{"compound": "orthorhombic MgCdZn₂O₄", "space_group": "Pmm2", "method": "r²SCAN+rVV10", "conventional cell volume [Å³]": 101.2, "number of formula units Z": 1, "volume per atom [Å³]": 12.65}
{"compound": "hexagonal Y₅Sb₄", "space_group": "P6₃/mcm", "method": "r²SCAN+rVV10", "cell volume (Z = 2) [Å³]": 481.1}